Computed values

According to HSE06, as a correction to r²SCAN, the (110) surface of Ga2SiTe (space group I-42d) has an E_vac − E_C (HSE06) of 3.64 eV and a HSE06 ionization potential of the most stable surface of 5.09 eV.

According to r²SCAN with HSE06 band edges, a substitutional Sr impurity at the Ag site (Sr_{Ag}) in La2Ag2O2TeSe (space group P4mm) (remark: further charges may be stable) has a charge-state transition level (1+/1−) referenced to the VBM of 1.82 eV and a charge-state transition level (1+/1−) under the CBM of 0.23 eV.

According to DFT-r2SCAN, Au2ZnSb (space group C2/m) has an EFG V_zz (Zn) of -6.45 ×10²¹ V/m², a η_Q(Zn) of 0.46, a magnitude of e²qQ/h at the Zn site of 19.0 MHz, a highest zero-field quadrupole resonance frequency of the Zn nuclei of 5.50 MHz, an EFG V_zz (Sb) of -9.84 ×10²¹ V/m² and a η_Q(Sb) of 0.48.

According to r²SCAN+rVV10 with HSE06 band edges, P21/m MoTe2(001) on Ibam Ba2ZnAs2(010) (remark: this method failed a lab check: a barrier's change between two metals on one substrate) has an electron barrier height of 0.864 eV and a hole barrier height of 0.253 eV.

According to DFT-r2SCAN, the 237Np Mössbauer spectrum of Y2NpO6 (space group Immm) has a δ(Np) relative to NpAl2 of -51 mm/s.

According to r²SCAN+rVV10, C13H4O2S5 (space group P-1) has a hull distance of 307 meV atom⁻¹, a cohesion energy of 5.40 eV/atom and a ρ of 1.88 g/cm3.

At the r²SCAN with HSE06 band edges level, a substitutional Sc impurity at the Mg site (Sc_{Mg}) in perovskite potassium trifluoromagnesate shows a charge-state transition level (1+/0) referenced to the VBM of 8.03 eV and a charge-state transition level (1+/0) under the CBM of 1.58 eV.

According to DFT-r2SCAN, the 151Eu Mössbauer spectrum of EuGaSn (space group P63/mmc) has an average isomer shift relative to EuF3 of -10.7 mm/s.

According to r²SCAN with HSE06's shift, glassy 57.5HfO2–19.8Y2O3–22.8SiO2 (mol%) (remark: a learned potential made the glass) has a theoretical E_g (Tauc) of 5.753 eV and a refractive index at 633 nm of 1.952.

According to LDA (VWN), CaCrO2 (space group P4/mmm) (remark: not the ground state) has a density of states N(E) averaged over approximately E_F ± 0.2 eV of 0.799 states/eV per atom, a mean carrier speed at the Fermi energy of 2.221 10⁵ m/s, a spin polarisation near the Fermi level of 49.34 % and a maximum spin magnetic moment on a single atom of 2.267 Bohr magnetons.

At the r²SCAN+rVV10 level, Cs3Y3ZrSe8 (space group R-3m) shows a hull distance of 5 meV atom⁻¹, a cohesion energy of 4.82 eV/atom and a ρ of 4.67 g/cm3.

According to DFT-r2SCAN, Hf3FeRh2GaAl2 (space group Imm2) has a Hf 5d partial density of states at the Fermi level per eV per Hf atom of 0.41, a Fe 3d partial density of states at the Fermi level per eV per Fe atom of 0.74, a Rh 4d partial density of states at the Fermi level per eV per Rh atom of 0.31, a Ga 4s partial density of states at the Fermi level per eV per Ga atom of 0.024, a Ga 4p partial density of states at the Fermi level per eV per Ga atom of 0.20 and an Al 3p partial density of states at the Fermi level per eV per Al atom of 0.22.

According to r²SCAN + SOC, holes in PdSnSe3 (space group C2/m) (remark: The undoped crystal's own electrons and holes change the coefficient by 10 μV/K or more up to 10¹⁹ per cm³ at 900 K, and the second set's often at heavier doping and lower temperature too. Those values hang on the gap, and on giving electrons and holes the same relaxation time. r2SCAN usually makes a gap too narrow) has a Seebeck coefficient at 300 K and a carrier concentration of 1e+18 cm⁻³ of 502 uV/K, a Seebeck coefficient at 300 K and a carrier concentration of 1e+19 cm⁻³ of 306 uV/K and a Seebeck coefficient at 300 K and a carrier concentration of 1e+20 cm⁻³ of 125 uV/K.

According to EAM (force field), TaCu2 (space group P6/mmm) has a polycrystalline shear modulus in the Voigt-Reuss-Hill approximation of 52.61 GPa, a Hill-averaged Young's modulus of 140.0 GPa, a single-crystal elastic constant C11 of 205.2 GPa, a single-crystal elastic constant C12 of 91.18 GPa, a single-crystal elastic constant C13 of 87.53 GPa and a single-crystal elastic constant C33 of 315.6 GPa.

According to r²SCAN + SOC, holes in AgBO2 (silver metaborate) (space group C2/c) has a Seebeck coefficient at 900 K and a carrier concentration of 1e+18 cm⁻³ of 804 uV/K, a Seebeck coefficient at 900 K and a carrier concentration of 1e+19 cm⁻³ of 606 uV/K, a Seebeck coefficient at 900 K and a carrier concentration of 1e+20 cm⁻³ of 408 uV/K and a Seebeck coefficient at 900 K and a carrier concentration of 1e+21 cm⁻³ of 217 uV/K.

According to DFT-r2SCAN, wadeite-type K2HfSi3O9 has a hull distance of 0.0 meV atom⁻¹, a cohesion energy of 6.26 eV/atom, a ρ of 3.82 g/cm3 and a ΔH_f (incl. SOC) of -3.081 eV/atom.